Within r²SCANh, Heusler Ni2VGa is found to have a unit cell volume (16 atoms) of 189.3 Å³. Within r²SCAN+rVV10, C11H12ClN3S2 [P-1, no. 2] is found to have a unit cell volume of 616.0 Å³ and a number of atoms in the cell of 58. TaNb2MoS8 [P-6m2, no. 187] was studied in r²SCAN+D3(BJ), where its unit cell volume (12 atoms) equals 228.8 Å³. BiNbO4 [P2/c, no. 13] was studied in r²SCAN, where its unit cell volume equals 158.5 Å³ and its number of formula units Z equals 2. Sr2Ti3O8 [C2/m, no. 12] was studied in r²SCAN+U, where its unit cell volume (Z = 2) equals 307.6 Å³. Within HSEsol, Cs3TlAt2I2 [Fm-3m] is found to have a unit cell volume (Z = 16) of 5780 Å³ and a volume per atom of 45.16 Å³. Within r²SCAN, SmRhSn [P-62m] is found to have a unit cell volume of 194.9 Å³ and a number of atoms in the cell of 9. Within r²SCAN, Ni2HfTiO6 [R3, no. 146] is found to have a unit cell volume (hexagonal axes) of 317.3 Å³ and a number of atoms in the cell of 30. Ca2AuAl7 [P4mm, no. 99] was studied in LDA, where its unit cell volume (Z = 1) equals 195.1 Å³. ZrMoSe3Te [P3m1, no. 156] was studied in rVV10, where its unit cell volume (6 atoms) equals 147.9 Å³. TiVO3 [R3c, no. 161] was studied in r²SCAN+U, where its unit cell volume (hexagonal axes) equals 312.0 Å³ and its number of atoms in the cell equals 30. K3Cd2Cl7 [I4/mmm, no. 139] was studied in PBE, where its unit cell volume (24 atoms) equals 724.0 Å³. TiW [P4/mmm] was studied in EAM (force field), where its unit cell volume equals 33.14 Å³ and its number of formula units Z equals 1. TaP [P-6m2] was studied in r²SCAN, where its unit cell volume (2 atoms) equals 31.70 Å³ and its volume per atom equals 15.85 Å³. Within r²SCAN, Li2TiO3 [Immm] is found to have a unit cell volume of 103.1 Å³, a number of formula units Z of 2 and a volume per atom of 8.590 Å³. Fe2Pt [R32] was studied in PBEsol, where its unit cell volume (hexagonal axes) equals 233.3 Å³, its number of formula units Z equals 6 and its volume per atom equals 12.96 Å³. Within vdW-DF2, Pb3Sn2HgS6 [C2/m, no. 12] is found to have a unit cell volume (24 atoms) of 683.2 Å³. Pb3SnTe4 [Cmmm, no. 65] was studied in PBEsol, where its unit cell volume equals 525.8 Å³, its number of atoms in the cell equals 16 and its volume per atom equals 32.86 Å³. Nb2Cd3As4 [P-43m, no. 215] was studied in r²SCAN, where its unit cell volume (9 atoms) equals 218.4 Å³. Within PBEsol, CsLiS2 [Imm2] is found to have a unit cell volume (8 atoms) of 281.5 Å³ and a volume per atom of 35.19 Å³. Within r²SCAN, LiHgPb2 [P4mm] is found to have a unit cell volume of 1974 Å³ and a number of atoms in the cell of 80. Within r²SCAN, hexagonal antiperovskite Ba3NBi is found to have a unit cell volume (10 atoms) of 343.6 Å³. Within r²SCAN, BaAl2ZrO6 [R-3, no. 148] is found to have a unit cell volume (hexagonal axes, 30 atoms) of 433.2 Å³ and a volume per atom of 14.44 Å³. Within LAK, Cd2Pb2SSe3 [P3m1, no. 156] is found to have a unit cell volume of 272.5 Å³, a number of formula units Z of 1 and a volume per atom of 34.07 Å³. Within PBEsol, V3O [I-42m, no. 121] is found to have a unit cell volume (32 atoms) of 349.7 Å³. chalcopyrite ZnGeAs2 was studied in r²SCAN+rVV10, where its unit cell volume (16 atoms) equals 356.2 Å³. CoAu2InBi [P3m1, no. 156] was studied in PBE, where its unit cell volume equals 112.1 Å³, its number of formula units Z equals 1 and its volume per atom equals 22.43 Å³. Within PBE+D3, inverse perovskite Ca3PbO is found to have a unit cell volume (Z = 1) of 113.2 Å³ and a volume per atom of 22.64 Å³. sulvanite-type Cu3TaS4 [P-43m, no. 215] was studied in PBE, where its unit cell volume (Z = 1) equals 174.3 Å³. Within r²SCAN+rVV10, LaYNi2Te5 [Cmcm, no. 63] is found to have a unit cell volume (Z = 4) of 884.2 Å³. Within LAK, LaYGe2 [Amm2, no. 38] is found to have a unit cell volume of 207.1 Å³, a number of formula units Z of 2 and a volume per atom of 25.89 Å³. TlTaS3 [Pnma] was studied in optB86b-vdW, where its unit cell volume equals 460.0 Å³ and its number of atoms in the cell equals 20.